Compound; Space group; System; Method; Result
Cs3Nb2I9; P63/mmc; -; r2SCAN+rVV10; "B/G ratio 1.84; longitudinal wave speed c_L 2.24 km/s; transverse wave speed c_T 1.26 km/s; average elastic wave velocity v_m 1.40 km/s; θ_D 121 K; amorphous limit of the lattice thermal conductivity 0.22 W m-1 K-1"
NaSi; C2/c; Sb on Si's site, site 8f at 0.06 0.2 0.69; r2SCAN with HSE06 band edges; "E_ZPL (hole capture, initial charge 0) 0.93 eV; structural relaxation energy after a defect of charge 0 captures a hole 0.73 eV; average vibrational quantum for hole capture by a center of charge 0 18 meV; lower limit of the Huang-Rhys parameter for hole capture at q = 0 40.5; classical barrier ΔE_b for non-radiative hole capture in the 0 charge state 0.01 eV"